DFT results

yttrium cobalt carbide YCoC (space group P4₂/mmc), absolute temperature 600 K by r²SCAN -> median heat-carrier speed in the most thermally conductive direction 2.6 km/s, median lifetime of heat-carrying phonons along the direction of highest thermal conductivity 8.5 ps
Na₂GeTeO₆ (space group P3̄1c), absolute temperature 300 K by r²SCAN -> median group velocity v_g of the heat carriers in the most thermally resistive direction 2.1 km/s, median lifetime of heat-carrying phonons along the direction of lowest thermal conductivity 11 ps
ZnNbO₃F (space group C2/m), absolute temperature 300 K by r²SCAN -> median group velocity v_g of the heat carriers in the most thermally resistive direction 1.8 km/s, median lifetime of heat-carrying phonons along the direction of lowest thermal conductivity 7.4 ps
nickel oxide NiO₂ (space group P6₃mc), absolute temperature 300 K by r2SCAN+U+rVV10 -> median heat-carrier speed in the most thermally conductive direction 4.6 km/s, median lifetime of heat-carrying phonons along the direction of highest thermal conductivity 26 ps
Cu₃(PO₄)₂ (space group P1̄), absolute temperature 300 K by r²SCAN -> median heat-carrier speed in the most thermally conductive direction 2.5 km/s, median lifetime of heat-carrying phonons along the direction of highest thermal conductivity 6.0 ps
BaGeTeO6 (space group P312), at 600 K by r²SCAN -> median group velocity v_g of the heat carriers in the most thermally resistive direction 1.9 km/s, median lifetime of heat-carrying phonons along the direction of lowest thermal conductivity 7.1 ps
manganese palladium oxide MnPd₂O₆ (space group P3̄1m), absolute temperature 600 K by r2SCAN+rVV10 -> median heat-carrier speed in the most thermally conductive direction 3.7 km/s, median lifetime of heat-carrying phonons along the direction of highest thermal conductivity 11 ps
CsPaOS2 (space group P21/m), at 300 K by r2SCAN+rVV10 -> median group velocity v_g of the heat carriers in the most thermally resistive direction 0.81 km/s, median lifetime of heat-carrying phonons along the direction of lowest thermal conductivity 9.1 ps